Calculated properties

* orthorhombic Ag2ZnGeS2Se2 (space group Fmm2): HSE06 cell volume V (Z = 4) 747.5 Å³
* TiWO5 (space group I4mm): PBE unit cell volume (14 atoms) 247.4 Å³
* Au: PBE volume of the unit cell 71.77 Å³, number of atoms in the cell 4
* monoclinic Na15SrIn4O9F11 (space group Pm): r2SCAN unit cell volume 499.6 Å³, number of formula units Z 1
* B1 YSb: PBEsol unit cell volume 229.2 Å³, number of formula units Z 4
* cubic RbCuH2 (space group Fd-3m): r2SCAN volume of the conventional unit cell 467.7 Å³, number of atoms in the cell 32
* zinc-blende InP (space group F-43m): LDA volume of the unit cell 197.1 Å³, number of formula units Z 4
* tetragonal CsCu3O4 (space group P4/mmm): r2SCAN+U+rVV10 cell volume V (8 atoms) 139.7 Å³, volume per atom 17.46 Å³
* trigonal Na2SnCl6 (space group P312): r2SCAN unit cell volume 238.0 Å³, number of formula units Z 1
* hexagonal LaGa2 (space group P6/mmm): revTPSS unit-cell volume 69.37 Å³, number of atoms in the cell 3
* NiAs-type PtBi: revTPSS volume of the unit cell (4 atoms) 90.36 Å³, volume per atom 22.59 Å³
* CsCuC2 (space group P4/mmm): PBEsol cell volume V 110.2 Å³, number of atoms in the cell 4, volume per atom 27.55 Å³
* cubic BaZrO3 (space group Pm-3m): HSE06 cell volume (5 atoms) 73.67 Å³, volume per atom 14.73 Å³
* rhombohedral Ca4Pd3 (space group R-3m): r2SCAN volume of the unit cell (hexagonal axes) 518.1 Å³, number of atoms in the cell 21, volume per atom 24.67 Å³
* tetragonal FeNi (space group I41/amd): r2SCAN volume of the unit cell 90.40 Å³, number of formula units Z 4
* rhombohedral Al8PAs5Sb2 (space group R3m): r2SCAN volume of the conventional unit cell (hexagonal axes) 1158 Å³, number of formula units Z 3
* cubic Li2CdIn (space group F-43m): BEEF-vdW unit cell volume (Z = 4) 319.4 Å³
* cubic YbNiCu4 (space group F-43m): r2SCAN unit cell volume 328.6 Å³, number of atoms in the cell 24
* RhSnBr5 (space group P21): r2SCAN volume of the conventional unit cell 483.8 Å³, number of formula units Z 2, volume per atom 34.56 Å³
* rhombohedral CrSnS2 (space group R-3m): PBEsol (remark: not the ground state) unit cell volume (hexagonal axes) 242.2 Å³, number of atoms in the cell 12
* orthorhombic HfGeO4 (space group Pmn21): r2SCAN volume of the unit cell 127.1 Å³, number of formula units Z 2
* monoclinic ordered AlSe0.625S0.375 (space group Cm): r2SCAN+D3(BJ) unit cell volume 759.1 Å³, number of atoms in the cell 32
* monoclinic Ge4S3Se5 (space group C2): PBE unit cell volume 674.0 Å³, number of formula units Z 2
* hexagonal PdP (space group P63/mmc): r2SCAN volume of the unit cell (Z = 2) 62.64 Å³
* hexagonal Ca2CuZn2P3 (space group P63/mmc): r2SCAN volume of the conventional unit cell (16 atoms) 299.7 Å³
* orthorhombic TiW (space group Cmmm): LDA volume of the conventional unit cell (4 atoms) 61.10 Å³
* cubic HfMnRhNi (space group F-43m): PBEsol cell volume (16 atoms) 231.4 Å³
* hexagonal ZrAgGa (space group P-6m2): PBEsol unit cell volume (Z = 1) 53.33 Å³
* Al5Bi2AsSe3 (space group Pmm2): SevenNet-l3i5 (machine-learned potential) volume of the conventional unit cell (11 atoms) 328.8 Å³
* MgZnPb2Br8 (space group C2/m): SevenNet-l3i5+D3(BJ) (machine-learned potential) cell volume 729.4 Å³, number of formula units Z 2
* tetragonal SiPb (space group I-4m2): PBE cell volume V 98.61 Å³, number of formula units Z 2
* DyNiAl2 (space group Cmcm): r2SCAN+rVV10 volume of the unit cell 278.6 Å³, number of atoms in the cell 16